Computed values

We ran hybrid DFT (HSE06) on Na interstitial at the abrupt Si(001)/SiO2 interface (at a coverage of 1.69 × 10¹⁴ atoms cm⁻²) (remark: includes band bending; a lone dopant may differ; an idealized interface; this method failed its lab check) and found that its potential step from the dopant (rise of SiO2's bands against Si's) is -2.32 eV.